First-principles data

Ir5Ta4Ti (space group P4/mmm, tetragonal) | r2SCAN meta-GGA | E_hull: 10 meV per atom | E_coh: 7.92 eV/atom | DOS(E_F): 0.68 per eV per atom | unenhanced Sommerfeld coefficient γ: 16.0 mJ/(mol K²) | crystal density: 18.42 g/cm3 | heat of formation with spin-orbit effects included: -0.709 eV/atom